r2SCAN run on W2MoO9 [P4/mmm] finished: conventional cell volume (Z = 1) = 165.0 Å³
r2SCAN run on Hf3Sc3Ru4Ga2 [I4/mmm] finished: conventional cell volume = 412.5 Å³, number of atoms in the cell = 24